Simulation summary

Formula; Symmetry; Functional; Result
Co2IrAl3; P-3m1; PET-OMAD-S (machine-learned potential); unit cell volume (Z = 1) 72.33 Å³
GaLiSiS4; I-4, tetragonal; HSEsol; "unit cell volume 282.7 Å³; number of atoms in the cell 14; volume per atom 20.19 Å³"
C7H5As; Pc, monoclinic; r²SCAN+rVV10; "unit cell volume 311.9 Å³; number of atoms in the cell 26"
Pb3Y2MoO9; P-3m1; PET-OMat-S (machine-learned potential); "unit cell volume 231.6 Å³; number of formula units Z 1"
LaCaAgTeO6; F-43m, cubic; r²SCAN; unit cell volume (Z = 4) 560.2 Å³
Pb4Se2STe; Cm, monoclinic; r²SCAN; "unit cell volume 480.2 Å³; number of atoms in the cell 16; volume per atom 30.01 Å³"
Ga2AuZr; P4/mmm, tetragonal; r²SCAN; "unit cell volume 69.84 Å³; number of formula units Z 1"
PtSn2ZrSe8; P2/m, monoclinic; rev-vdW-DF2; unit cell volume (12 atoms) 303.5 Å³
Zn4Nb; R-3m, rhombohedral; GGA-PBEsol; unit cell volume (hexagonal axes, Z = 3) 223.5 Å³
Ti4CN; I-4m2, tetragonal; GGA-PBEsol; "unit cell volume 152.3 Å³; number of atoms in the cell 12"
PbTlXeF3; P4/nmm, tetragonal; r²SCAN+rVV10; "unit cell volume (12 atoms) 308.3 Å³; volume per atom 25.69 Å³"
Rh5CsS8; C2/m, monoclinic; r²SCAN; "unit cell volume (28 atoms) 535.9 Å³; volume per atom 19.14 Å³"
Pd5Li2P3; Cmc21, orthorhombic; r²SCAN; "unit cell volume (40 atoms) 592.4 Å³; volume per atom 14.81 Å³"
AuGa4S7; Pmn21; r²SCAN+rVV10; "unit cell volume 578.9 Å³; number of atoms in the cell 24"
D019 Ti3Sn; P63/mmc; GGA-PBEsol; unit cell volume (Z = 2) 138.5 Å³
Mg2AlGa3S4Se4; P1; PET-OMAD-S (machine-learned potential); "unit cell volume 326.2 Å³; number of atoms in the cell 14; volume per atom 23.30 Å³"
ScGaN2; P3m1, trigonal; r²SCAN; unit cell volume (4 atoms) 51.90 Å³
ReRh3As4; Pm, monoclinic; AM05; "unit cell volume 124.5 Å³; number of atoms in the cell 8"
BeLi2Si; F-43m, cubic; PET-OMAD-S (machine-learned potential); "unit cell volume 185.8 Å³; number of atoms in the cell 16"
Ag2CaSrO4; P-1, triclinic; DFT-LDA; "unit cell volume 108.8 Å³; number of formula units Z 1"
TaSe2S; P21/m, monoclinic; r²SCAN+rVV10; "unit cell volume (8 atoms) 162.2 Å³; volume per atom 20.28 Å³"
Ac2CaH8; Immm, orthorhombic; r²SCAN; "unit cell volume (22 atoms) 282.9 Å³; volume per atom 12.86 Å³"
Cu6WTi; Pmm2, orthorhombic; r²SCAN; unit cell volume (8 atoms) 100.8 Å³
Al2MgGeAs4; I-42m, tetragonal; r²SCAN+rVV10; "unit cell volume 376.2 Å³; number of atoms in the cell 16"